When ordered Ga₀.₂₅Al₀.₇₅P₀.₅As₀.₅ [R3m] is calculated with PBE+D3, the cell volume (hexagonal axes) is 524.7 Å³ and the number of atoms in the cell is 24. When Hf1 N3 Ti1 Zr1 [P3̄m1] is calculated with HSEsol, the volume of the conventional unit cell (Z = 2) is 128.9 Å³ and the volume per atom is 10.74 Å³. We ran PBEsol on YLuSi2 [Pm] and found that its unit cell volume is 80.90 Å³, its number of atoms in the cell is 4 and its volume per atom is 20.23 Å³. We ran SevenNet-0 (machine-learned potential) on Si3C2Sn [P3m1] and found that its volume of the unit cell is 93.46 Å³ and its number of atoms in the cell is 6. When Cs2 S4 Sn2 Sr1 [C2/m] is calculated with PBEsol, the conventional cell volume is 560.0 Å³ and the number of atoms in the cell is 18. We ran MACE-MPA-0 (machine-learned potential) on sodium niobate (NaNbO₃) [R3c] and found that its conventional cell volume (hexagonal axes) is 378.0 Å³, its number of atoms in the cell is 30 and its volume per atom is 12.60 Å³. When Cu3 In2 Sn2 [C2/m] is calculated with PET-OMat-S (machine-learned potential) (remark: doubtful), the unit cell volume is 280.5 Å³, the number of formula units Z is 2 and the volume per atom is 20.03 Å³. When Cs1 S2 Sc1 [P3̄m1] is calculated with r²SCAN, the unit cell volume (Z = 1) is 105.0 Å³.